Within r2SCAN+rVV10, RbNaMgCl4 in P21/m is found to have a volume of the conventional unit cell of 388.9 Å³ and a number of formula units Z of 2. MgWO3(TeO3) in No. 146 was studied in r2SCAN+rVV10, where its volume of the conventional unit cell (hexagonal axes) equals 373.7 Å³ and its number of atoms in the cell equals 27. Within r2SCAN+U, MnTi2O6 in Pbcn is found to have a volume of the conventional unit cell of 355.7 Å³, a number of atoms in the cell of 36 and a volume per atom of 9.880 Å³. Zr3TaC2N2 in R-3m was studied in SCAN+rVV10, where its volume of the conventional unit cell (hexagonal axes) equals 286.7 Å³ and its number of formula units Z equals 3. Within r²SCAN, CrCu3 in Pm-3m is found to have a volume of the conventional unit cell of 50.05 Å³ and a number of formula units Z of 1. Within r²SCAN, ZrIr2Co in No. 12 is found to have a volume of the conventional unit cell (8 atoms) of 116.9 Å³ and a volume per atom of 14.61 Å³. Within PET-OMAD-S (machine-learned potential), CaHfNP in R3m is found to have a volume of the conventional unit cell (hexagonal axes) of 193.2 Å³ and a number of formula units Z of 3. Within HSE, CsLiGa2S2Cl4 in C2/c is found to have a volume of the conventional unit cell of 1293 Å³, a number of formula units Z of 4 and a volume per atom of 32.32 Å³. Within GGA-PBEsol, Ti2CN in No. 187 is found to have a volume of the conventional unit cell of 45.28 Å³ and a number of formula units Z of 1. CdHg2MgTe4 in I-4 was studied in LDA, where its volume of the conventional unit cell (16 atoms) equals 519.0 Å³. 1:2 ordered perovskite barium magnesium niobium oxide was studied in HSE06+D3, where its volume of the conventional unit cell (15 atoms) equals 198.2 Å³. Within BEEF-vdW, Au2Sb in No. 225 is found to have a volume of the conventional unit cell of 294.9 Å³ and a number of atoms in the cell of 12. Within PET-OMat-S (machine-learned potential), AgSnGaF6 in No. 149 is found to have a volume of the conventional unit cell of 143.2 Å³, a number of atoms in the cell of 9 and a volume per atom of 15.91 Å³. barium bismuth oxyborate (BaBiBO4) in No. 12 was studied in r2SCAN+D3(BJ)-ATM, where its volume of the conventional unit cell equals 432.0 Å³ and its number of atoms in the cell equals 28. LiZr2RhIrCuSn2 in P3m1 was studied in r2SCAN+rVV10, where its volume of the conventional unit cell equals 140.4 Å³, its number of formula units Z equals 1 and its volume per atom equals 17.55 Å³. Within SCAN, Li2CaMgP2 in P3m1 is found to have a volume of the conventional unit cell of 107.3 Å³ and a number of formula units Z of 1. Within LDA, KNa2Sb in Fm-3m is found to have a volume of the conventional unit cell (16 atoms) of 425.6 Å³. InSnTe3 in No. 148 was studied in r2SCAN+rVV10, where its volume of the conventional unit cell (hexagonal axes) equals 1016 Å³, its number of atoms in the cell equals 30 and its volume per atom equals 33.85 Å³. Ti4HfCN4 in No. 160 was studied in GFN1-xTB (tight binding), where its volume of the conventional unit cell (hexagonal axes, Z = 3) equals 286.4 Å³. B2 muriate of potash in No. 221 was studied in PET-OMAD-S (machine-learned potential), where its volume of the conventional unit cell equals 52.20 Å³ and its number of atoms in the cell equals 2. Within r²SCAN, Sr2Lu2O5 in No. 55 is found to have a volume of the conventional unit cell of 542.9 Å³ and a number of atoms in the cell of 36. Ta2Co3Al in No. 123 was studied in r²SCAN, where its volume of the conventional unit cell (6 atoms) equals 78.03 Å³. Within EAM (force field), Cu3Ag in No. 187 is found to have a volume of the conventional unit cell (Z = 1) of 54.30 Å³. Within GGA-PBEsol, ordered GeTe0.25Se0.75 in No. 160 is found to have a volume of the conventional unit cell (hexagonal axes, 24 atoms) of 575.2 Å³. fluorite-type platinum dialuminide was studied in GGA-PBE, where its volume of the conventional unit cell (Z = 4) equals 210.0 Å³ and its volume per atom equals 17.50 Å³. Within r²SCAN, Al2C in I41/amd is found to have a volume of the conventional unit cell (Z = 4) of 145.1 Å³ and a volume per atom of 12.09 Å³. Within r²SCAN, HfMoWC2 in No. 160 is found to have a volume of the conventional unit cell (hexagonal axes, 15 atoms) of 189.7 Å³. Within r²SCAN, Ca3MgZrO6 in No. 167 is found to have a volume of the conventional unit cell (hexagonal axes, 66 atoms) of 863.9 Å³. Within PBEsol+D3, carbon dioxide (CO2) in No. 180 is found to have a volume of the conventional unit cell of 73.06 Å³ and a number of atoms in the cell of 9. Within GGA-PBE, HfZrTi2O8 in No. 47 is found to have a volume of the conventional unit cell of 142.4 Å³, a number of atoms in the cell of 12 and a volume per atom of 11.86 Å³. NiIr3Zn4 in No. 229 was studied in revTPSS, where its volume of the conventional unit cell equals 207.7 Å³ and its number of atoms in the cell equals 16. ordered Hf0.5Ti0.5O2 in No. 7 was studied in PET-OMat-S (machine-learned potential), where its volume of the conventional unit cell (12 atoms) equals 131.5 Å³.